First-principles data

CsCl-type RuZr / revPBE / conventional cell volume: 35.48 Å³ / number of atoms in the cell: 2
CrRh2VO6 [P21] / r²SCAN+U / unit cell volume: 197.8 Å³ / number of formula units Z: 2 / volume per atom: 9.890 Å³
HgZn4Se2Te3 [R3m] / GGA-PBEsol / conventional cell volume (hexagonal axes, 30 atoms): 806.7 Å³
GaInNi2O5 [#2] / r²SCAN+U / unit cell volume: 788.4 Å³ / number of formula units Z: 8
Cl3CoTl [#221] / r²SCAN+rVV10 / unit cell volume: 114.7 Å³ / number of atoms in the cell: 5
CaIrO3-type GeMgO3 / GGA-PBEsol / unit-cell volume (Z = 4): 183.3 Å³
AsK2PZn2 [#187] / PET-OMat-S (machine-learned potential) / conventional cell volume: 157.5 Å³ / number of formula units Z: 1
AlN2Sc [#12] / r²SCAN / cell volume: 239.6 Å³ / number of formula units Z: 6 / volume per atom: 9.984 Å³
anatase HfO2 / SevenNet-0+D3(BJ) (machine-learned potential) / cell volume (12 atoms): 168.6 Å³ / volume per atom: 14.05 Å³
C6Ti5 [#65] / MACE-MPA-0 (machine-learned potential) / cell volume V (22 atoms): 218.3 Å³ / volume per atom: 9.924 Å³
cubic antiperovskite OSiSr3 [#221] / BEEF-vdW / cell volume: 130.6 Å³ / number of formula units Z: 1
Al2Cu3Ir2Nb [#156] / r²SCAN / unit cell volume: 117.2 Å³ / number of atoms in the cell: 8 / volume per atom: 14.65 Å³
AsLaSbY [#160] / r²SCAN+D3(BJ) / unit cell volume (hexagonal axes, 12 atoms): 351.4 Å³
Sr3H5 [P63/mcm] / r²SCAN / unit cell volume: 259.0 Å³ / number of formula units Z: 2
hexagonal close-packed Y / GGA-PBE / cell volume V: 66.08 Å³ / number of atoms in the cell: 2 / volume per atom: 33.04 Å³
anti-NiAs-type NNb / r²SCAN / unit cell volume: 42.63 Å³ / number of atoms in the cell: 4 / volume per atom: 10.66 Å³